1. ErPt3 (Pm-3m): GGA-PBEsol (remark: other calculations of this phase find no net moment) net magnetic moment 3.00 μB per formula unit
2. SrMnGe2O6 (C2/c): r²SCAN+U magnetic moment 0.00 μB per formula unit